First-principles data

Task: estimate the vdW-DF2 result for Pd3Si4 in R-3m (remark: doubtful: it relaxed to a cell whose proportions differ from the given one's by over 8%).
Answer: density of states within about 0.2 eV of the Fermi level 0.459 states/eV per atom

Task: estimate the HSE06 result for YCu2Sn in I4/mmm (constrained to the YRh2Sn lattice).
Answer: density of states within about 0.2 eV of the Fermi level 0.259 states/eV per atom and mean Fermi velocity 8.630 10⁵ m/s

Q: What does HSE06 give for YAu2Al in Fm-3m?
A: The density of states within about 0.2 eV of the Fermi level is 0.339 states/eV per atom.

Q: What does r2SCAN give for the (101) surface of RhIn2 in I4/mcm (8.6 Å film) (remark: doubtful: the cells may differ in a second way, such as a distortion that only some of them made, so their differences needn't come from the stated change)?
A: The density of states within about 0.2 eV of the Fermi level is 0.648 states/eV per atom.

Task: estimate the PBEsol result for Mo2SnC in R3m.
Answer: density of states within about 0.2 eV of the Fermi level 0.687 states/eV per atom and mean Fermi velocity 4.046 10⁵ m/s

Task: estimate the LAK result for ditantalum boride in I4/mcm.
Answer: density of states within about 0.2 eV of the Fermi level 0.412 states/eV per atom

Q: What does rev-vdW-DF2 give for Hf3VN4 in Pmm2?
A: The density of states within about 0.2 eV of the Fermi level is 0.465 states/eV per atom.

Q: What does LDA give for BaSbAs in P21/m (remark: doubtful)?
A: The density of states within about 0.2 eV of the Fermi level is 0.339 states/eV per atom.

Task: estimate the GAM result for Ca3Ga4Si2 in C2/m.
Answer: density of states within about 0.2 eV of the Fermi level 0.325 states/eV per atom

Q: What does PBEsol give for Hf4PdHg in P4/mmm?
A: The density of states within about 0.2 eV of the Fermi level is 0.678 states/eV per atom, the shear modulus (Hill average) is 49.44 GPa, the Young's modulus (Hill average) is 132.1 GPa, the elastic constant C11 is 207.0 GPa, the elastic constant C12 is 81.38 GPa and the elastic constant C13 is 122.1 GPa.

Q: What does AM05 give for Al5N2P2Sb in R3m (constrained to the Ga5N2P2Sb lattice) (remark: doubtful)?
A: The density of states within about 0.2 eV of the Fermi level is 0.186 states/eV per atom.

Task: estimate the r2SCAN+rVV10 result for L12 TiNi3 in Pm-3m.
Answer: density of states within about 0.2 eV of the Fermi level 0.402 states/eV per atom and mean Fermi velocity 2.151 10⁵ m/s

Task: estimate the r2SCAN+rVV10 result for MgZr3 in I4/mmm.
Answer: density of states within about 0.2 eV of the Fermi level 0.779 states/eV per atom and mean Fermi velocity 2.484 10⁵ m/s

Task: estimate the WC result for sulfur in Pm-3m (external pressure of 1.5 GPa).
Answer: density of states within about 0.2 eV of the Fermi level 0.444 states/eV per atom

Task: estimate the HSE06 result for the (100) surface of Ir4Ni in I4/m (6.0 Å film).
Answer: density of states within about 0.2 eV of the Fermi level 0.928 states/eV per atom

Task: estimate the r2SCAN result for CaLaZnIn in F-43m.
Answer: density of states within about 0.2 eV of the Fermi level 0.451 states/eV per atom, mean Fermi velocity 4.859 10⁵ m/s, Drude plasma energy (mean over directions) 3.361 eV and resistivity times mean free path, ρλ (mean over directions) 26.73 10⁻¹⁶ Ω m²

Q: What does rVV10 give for Hf4C3 in R-3m?
A: The density of states within about 0.2 eV of the Fermi level is 0.387 states/eV per atom.

Q: What does SCAN+rVV10 give for Ba2HgIn in Fm-3m?
A: The density of states within about 0.2 eV of the Fermi level is 0.773 states/eV per atom and the mean Fermi velocity is 4.807 10⁵ m/s.

Q: What does rVV10+U+SOC give for a (11-20)-oriented surface of EuAl2Ge2 in P-3m1 (film 8.4 angstroms in thickness)?
A: The density of states within about 0.2 eV of the Fermi level is 0.135 states/eV per atom, the largest spin moment on one atom is 6.703 μB and the largest orbital moment on one atom, in size is 0.039 μB.

Q: What does PBEsol give for MnCuNi2Al4 in P4/mmm?
A: The density of states within about 0.2 eV of the Fermi level is 0.417 states/eV per atom, the spin polarisation near the Fermi level is -5.22 %, the shear modulus (Hill average) is 72.52 GPa, the Young's modulus (Hill average) is 186.8 GPa, the elastic constant C11 is 271.5 GPa and the elastic constant C12 is 53.23 GPa.

Task: estimate the GW (G₀W₀@PBEsol) result for W2VMo in Fm-3m.
Answer: density of states within about 0.2 eV of the Fermi level 0.370 states/eV per atom and mean Fermi velocity 6.909 10⁵ m/s

Task: estimate the mBEEF result for Zr2Ag3 in P4/nmm.
Answer: density of states within about 0.2 eV of the Fermi level 0.594 states/eV per atom

Task: estimate the MS-PBEl result for Au2SnSb in P4/mmm (+0.8% [110] uniaxial strain).
Answer: density of states within about 0.2 eV of the Fermi level 0.434 states/eV per atom, mean Fermi velocity 11.69 10⁵ m/s, energy relative to the unstrained cell 0.772 meV/atom and uniaxial stress, positive in tension 1.332 GPa

Task: estimate the r2SCAN+rVV10 result for ScNi4Ga in Cmmm.
Answer: density of states within about 0.2 eV of the Fermi level 0.583 states/eV per atom

Q: What does HSE06 give for B2 RuGa in Pm-3m (-1.5% biaxial strain in the (001) plane)?
A: The density of states within about 0.2 eV of the Fermi level is 0.503 states/eV per atom, the mean Fermi velocity is 8.579 10⁵ m/s, the energy relative to the unstrained cell is 5.444 meV/atom and the mean in-plane stress, positive in tension is -5.261 GPa.

Q: What does r2SCAN give for hcp Au in P63/mmc (started as hcp)?
A: The density of states within about 0.2 eV of the Fermi level is 0.278 states/eV per atom, the mean Fermi velocity is 14.00 10⁵ m/s, the Drude plasma energy (mean over directions) is 9.110 eV, the Drude plasma energy (in the basal plane) is 9.169 eV, the Drude plasma energy (along c) is 8.990 eV and the resistivity times mean free path, ρλ (mean over directions) is 8.447 10⁻¹⁶ Ω m².
Experimentally, Au (Fm-3m) has a plasma energy of 9 eV and a plasma energy of 8.6 eV (Drude fit to optical data).

Q: What does WC give for Sc4AsSe3 in Cmmm (+1.5% uniaxial strain along [010])?
A: The density of states within about 0.2 eV of the Fermi level is 0.506 states/eV per atom.

Q: What does LDA give for In5N2PAs2 in R3m?
A: The density of states within about 0.2 eV of the Fermi level is 0.088 states/eV per atom.

Task: estimate the r2SCAN result for PdIn in Pm-3m.
Answer: density of states within about 0.2 eV of the Fermi level 0.310 states/eV per atom, mean Fermi velocity 11.15 10⁵ m/s, shear modulus (Hill average) 33.96 GPa, Young's modulus (Hill average) 93.85 GPa, elastic constant C11 153.7 GPa and elastic constant C12 121.4 GPa

Q: What does PBEsol give for beta-tungsten monoboride?
A: The density of states within about 0.2 eV of the Fermi level is 0.398 states/eV per atom, the mean Fermi velocity is 6.698 10⁵ m/s, the shear modulus (Hill average) is 204.6 GPa, the Young's modulus (Hill average) is 516.2 GPa, the Poisson's ratio (Hill average) is 0.262 and the longitudinal speed of sound in a polycrystal is 6.351 km/s.
When it is measured, the Young's modulus is 608 GPa (β, orthorhombic Bf CrB-type).

Q: What does r2SCAN give for TlErTe2 in R-3m (remark: not the ground state; doubtful: the cell isn't fully relaxed)?
A: The density of states within about 0.2 eV of the Fermi level is 1.285 states/eV per atom, the mean Fermi velocity is 0.312 10⁵ m/s, the spin polarisation near the Fermi level is -95.87 % and the largest spin moment on one atom is 2.836 μB.

Task: estimate the r2SCAN result for TiTaSi in P4/nmm.
Answer: density of states within about 0.2 eV of the Fermi level 0.507 states/eV per atom